DFT results

Task: estimate the r2SCAN result for Sc₂FeGe₂ (space group C2/m).
Answer: bulk modulus 102 GPa

Task: estimate the r2SCAN+rVV10 result for CuScSb₂S₅ (space group Cmc2₁).
Answer: nearest neighbours (Cu–S) 2.27 Å, nearest neighbours (Sb–S) 2.47 Å and nearest neighbours (Sc–S) 2.53 Å

Q: What does r2SCAN give for LaSc₅ (space group Cm)?
A: The states at the Fermi level per eV per atom of its element (La 5d) is 0.85, the states at the Fermi level per eV per atom of its element (La 4f) is 0.14 and the states at the Fermi level per eV per atom of its element (Sc 3d) is 0.90.

Task: estimate the r2SCAN result for V₁₂Fe₅B₂ (space group P4/mbm).
Answer: shear modulus 96 GPa and Young's modulus 243 GPa

Q: What does HSE06 give for Ag2GeO4 (space group Fddd)?
A: The sizes of the largest moments within atomic spheres (Ag) is 0.49 μB.

Task: estimate the r2SCAN result for BaCr5Fe3 (space group Amm2).
Answer: density 5.64 g/cm³, energy above competing phases 292 meV/atom, cohesive energy 3.43 eV/atom and states at Fermi level 0.60 per eV per atom

Task: estimate the r2SCAN result for Y₂Pt₄In₃Si (space group P4̄m2).
Answer: absorption of a small sphere in water (400 to 700 nm) 20 μm²/μm³ and absorption of a small sphere in water (700 to 1350 nm) 5.6 μm²/μm³

Task: estimate the r2SCAN result for CuAu6Zn5 (space group Cmmm).
Answer: states at the Fermi level per eV per atom of its element (Cu 3d) 0.088, states at the Fermi level per eV per atom of its element (Au 5d) 0.056 and states at the Fermi level per eV per atom of its element (Zn 3d) 0.005

Task: estimate the r2SCAN result for KAgCO3 (space group Pcca).
Answer: mean Bader charge (K) 0.88 e, mean Bader charge (Ag) 0.57 e, mean Bader charge (C) 2.33 e and mean Bader charge (O) -1.26 e

Q: What does HSE06 give for Al on Zr's site next to Ge on Zr's site in monoclinic ZrO2 (space group P21/c) (remark: the host may rearrange around Al_Zr–Ge_Zr(+1))?
A: The binding energy (positive if they attract) (Al_Zr(0) + Ge_Zr(+1) → Al_Zr–Ge_Zr(+1)) is 0.56 eV.

Task: estimate the r2SCAN result for CaAu (space group Cmcm).
Answer: rms displacement along one axis at 298 K (Ca) 0.111 Å and rms displacement along one axis at 298 K (Au) 0.113 Å

Q: What does r2SCAN + SOC give for holes in Ca4(CN2)N2 (space group Pnma)?
A: The Seebeck coefficient at 600 K (doping 1e+18 per cm³) is 764 μV/K, the Seebeck coefficient at 600 K (doping 1e+19 per cm³) is 566 μV/K, the Seebeck coefficient at 600 K (doping 1e+20 per cm³) is 367 μV/K and the Seebeck coefficient at 600 K (doping 1e+21 per cm³) is 169 μV/K.

Task: estimate the r2SCAN result for Ca3Zn8In (space group R3m).
Answer: permittivity at 633 nm (ε1) -26 and permittivity at 633 nm (ε2) 25

Task: estimate the r2SCAN+rVV10 result for Ba₃Sb₂O (space group Pbam).
Answer: vibrational free energy (50 K) 20 meV/atom, vibrational free energy (100 K) 13 meV/atom, vibrational free energy (200 K) -16 meV/atom, vibrational free energy (298 K) -56 meV/atom, vibrational free energy (600 K) -224 meV/atom and vibrational free energy (1000 K) -506 meV/atom

Task: estimate the r2SCAN result for SrAu₁₀Ge₂ (space group Fmmm).
Answer: energy of formation -0.13 eV/atom

Task: estimate the r2SCAN+U shifted to the HSE06 gap result for K₂UBr₄Cl₂ (space group C2/m).
Answer: onset of direct absorption at 1 per μm 3.22 eV, calculated onset above band gap 0.18 eV, onset of direct absorption at 10 per μm 4.45 eV, direct absorption at 589 nm 0.00 per μm and efficiency of an ideal solar cell 0.5 μm thick by direct absorption 0.6 %

Task: estimate the r2SCAN+rVV10 result for C₆H₆ONBr (space group P2₁).
Answer: electrons per atom (filled shells, N 2p) 3.5, band centre from the valence band top (filled shells, N 2p) -3.46 eV, electrons per atom (filled shells, Br 4p) 5.0 and band centre from the valence band top (filled shells, Br 4p) -2.15 eV

Task: estimate the r2SCAN+rVV10 result for C₁₄H₁₀Cl₄Fe₂N₈ (space group P2₁/c).
Answer: elastic constant (C44) 6.9 GPa, elastic constant (C55) 9.0 GPa, elastic constant (C66) 6.4 GPa, elastic constant (C15) 10.0 GPa, elastic constant (C25) -1.7 GPa and elastic constant (C35) -0.5 GPa

Task: estimate the r2SCAN result for the (103) surface of LaNi2P2 (space group I4/mmm) (ending in Ni over P).
Answer: tensile surface stress averaged over directions 0.8 N/m

Task: estimate the r2SCAN+rVV10 result for cubic SrTiO₃ (space group Pm3̄m).
Answer: net moment 0.00 μB/atom

Task: estimate the r2SCAN result for BaMn3Ge2 (space group P63/mmc).
Answer: calculated band gap 0.00 eV

Task: estimate the r2SCAN+rVV10 and r2SCAN result for Hf₃TiS₈ (space group R3̄m).
Answer: electron Frohlich coupling 1.70, electron polaron binding 56 meV, electron polaron mass 0.88 m_e and mean longitudinal polar phonon 32 meV

Task: estimate the N12 result for TlHF₂ (space group R3̄m).
Answer: mean electronic relative permittivity 2.303, long-wavelength refractive index (mean over directions) 1.518 and birefringence (extraordinary less ordinary index) -0.018

Task: estimate the r2SCAN result for TmBi2O4Cl (space group P4/mmm).
Answer: shear modulus 43.5 GPa, Young's modulus 111 GPa, Poisson ratio 0.27, density 8.68 g/cm³, hydrostatic bulk modulus 71.5 GPa and universal anisotropy index 1.9

Q: What does r2SCAN+rVV10 give for AlTa3Te6 (space group Pnma)?
A: The nearest neighbours (Al–Te) is 2.70 Å and the nearest neighbours (Ta–Te) is 2.74 Å.

Q: What does G₀W₀@r2SCAN give for ZrCuSn (space group Pnma)?
A: The lifetime of electrons at 2 eV by G0W0 is 5.4 fs, the inelastic mean free path of electrons at 2 eV by G0W0 is 1.6 nm, the inelastic mean free path of electrons at 5 eV by G0W0 is 0.6 nm, the lifetime of holes at 2 eV by G0W0 is 7.4 fs and the inelastic mean free path of holes at 2 eV by G0W0 is 2.6 nm.

Task: estimate the r2SCAN result for TiPd₂ (space group Immm).
Answer: net moment 0.00 μB/atom

Task: estimate the MACE-MPA-0 (machine-learned potential) result for Nb2Mn3Sn (space group R-3m) (on the lattice of Nb2Mn3Ge).
Answer: lowest optical phonon at the zone centre (negative if imaginary) 117.8 cm⁻¹

Q: What does r2SCAN+U give for CrSbO₄ (space group Cmmm)?
A: The density is 6.09 g/cm³ and the energy above competing phases is 10 meV/atom.

Task: estimate the r2SCAN+rVV10 result for amorphous Sn52Ga31W17 oxide (remark: a learned potential made the glass).
Answer: electronic dielectric constant 4.06 and static dielectric constant 14.1

Q: What does r2SCAN give for Hf₅Co₂Ni₁₀ (space group Imm2)?
A: The energy of formation is -0.34 eV/atom.

Q: What does r2SCAN give for Ta₂NbFe₈Al (space group P3m1)?
A: The mean Bader basin volume (Ta) is 15.6 Å³, the mean Bader basin volume (Nb) is 14.3 Å³, the mean Bader basin volume (Fe) is 12.9 Å³ and the mean Bader basin volume (Al) is 10.2 Å³.